{"formula": "rhombohedral V2O3", "case": "-2% equibiaxial strain in (10-10)", "xc": "PBEsol+DMFT", "electronic specific heat coefficient [mJ/(mol K²)]": 33.720}